Task: estimate the r2SCAN meta-GGA result for monoclinic Cs2Cd2O3 (P21/c).
Answer: average volume of cesium atoms by Bader partitioning 31.4 Å3, average volume of cadmium atoms by Bader partitioning 17.3 Å3 and average volume of oxygen atoms by Bader partitioning 15.8 Å3

Task: estimate the r2SCAN meta-GGA result for Sr2Au (Cmc21).
Answer: average volume of strontium atoms by Bader partitioning 29.5 Å3 and average volume of gold atoms by Bader partitioning 53.4 Å3

Q: What does r2SCAN meta-GGA give for monoclinic Li4PtIrO6 (C2)?
A: The average volume of lithium atoms by Bader partitioning is 3.0 Å3, the average volume of platinum atoms by Bader partitioning is 12.2 Å3, the average volume of iridium atoms by Bader partitioning is 12.1 Å3 and the average volume of oxygen atoms by Bader partitioning is 12.4 Å3.

Task: estimate the r2SCAN meta-GGA result for tetragonal La3Ru2Au (P4/mmm).
Answer: average volume of lanthanum atoms by Bader partitioning 21.3 Å3, average volume of ruthenium atoms by Bader partitioning 25.2 Å3 and average volume of gold atoms by Bader partitioning 28.6 Å3

Task: estimate the r2SCAN meta-GGA result for cubic Dy3Ni6Al2 (Im-3m).
Answer: average volume of dysprosium atoms by Bader partitioning 18.0 Å3, average volume of nickel atoms by Bader partitioning 16.2 Å3 and average volume of aluminum atoms by Bader partitioning 10.9 Å3

Task: estimate the r2SCAN meta-GGA result for KLu3F10 (P63mc).
Answer: average volume of potassium atoms by Bader partitioning 19.1 Å3, average volume of lutetium atoms by Bader partitioning 11.1 Å3 and average volume of fluorine atoms by Bader partitioning 13.0 Å3

Q: What does r2SCAN+rVV10 give for orthorhombic CsNaTiSe3 (Cmcm)?
A: The average volume of cesium atoms by Bader partitioning is 39.6 Å3, the average volume of sodium atoms by Bader partitioning is 9.6 Å3, the average volume of titanium atoms by Bader partitioning is 10.5 Å3 and the average volume of selenium atoms by Bader partitioning is 39.7 Å3.

Q: What does r2SCAN meta-GGA give for LaAuSi (P-6m2)?
A: The average volume of lanthanum atoms by Bader partitioning is 22.1 Å3, the average volume of gold atoms by Bader partitioning is 27.3 Å3 and the average volume of silicon atoms by Bader partitioning is 20.9 Å3.

Q: What does r2SCAN+rVV10 give for alpha-Bi2O2(SeO3) (Aem2)?
A: The average volume of bismuth atoms by Bader partitioning is 18.4 Å3, the average volume of selenium atoms by Bader partitioning is 17.6 Å3 and the average volume of oxygen atoms by Bader partitioning is 14.3 Å3.

Task: estimate the r2SCAN meta-GGA result for 9R lithium.
Answer: average volume of lithium atoms by Bader partitioning 5.0 Å3

Task: estimate the r2SCAN+rVV10 result for monoclinic K6H2I3Br (C2/m).
Answer: average volume of potassium atoms by Bader partitioning 23.8 Å3, average volume of hydrogen atoms by Bader partitioning 28.1 Å3, average volume of iodine atoms by Bader partitioning 58.3 Å3 and average volume of bromine atoms by Bader partitioning 47.0 Å3

Q: What does r2SCAN meta-GGA give for Ca3Pd2In3 (P-62m)?
A: The average volume of calcium atoms by Bader partitioning is 14.2 Å3, the average volume of palladium atoms by Bader partitioning is 28.5 Å3 and the average volume of indium atoms by Bader partitioning is 32.0 Å3.

Q: What does r2SCAN+rVV10 give for K2AgSbS4 (Pnn2)?
A: The average volume of potassium atoms by Bader partitioning is 21.0 Å3, the average volume of silver atoms by Bader partitioning is 23.0 Å3, the average volume of antimony atoms by Bader partitioning is 18.5 Å3 and the average volume of sulfur atoms by Bader partitioning is 31.7 Å3.

Q: What does r2SCAN meta-GGA give for Ba3Pd4As4 (Pmmm)?
A: The average volume of barium atoms by Bader partitioning is 25.3 Å3, the average volume of palladium atoms by Bader partitioning is 22.3 Å3 and the average volume of arsenic atoms by Bader partitioning is 23.6 Å3.

Task: estimate the r2SCAN meta-GGA result for hexagonal CaPdGe (P-62m).
Answer: average volume of calcium atoms by Bader partitioning 13.1 Å3, average volume of palladium atoms by Bader partitioning 23.8 Å3 and average volume of germanium atoms by Bader partitioning 21.9 Å3

Task: estimate the r2SCAN meta-GGA result for trigonal Sr3Cu2FeO9 (P-3m1).
Answer: average volume of strontium atoms by Bader partitioning 15.0 Å3, average volume of copper atoms by Bader partitioning 7.2 Å3, average volume of iron atoms by Bader partitioning 6.2 Å3 and average volume of oxygen atoms by Bader partitioning 11.5 Å3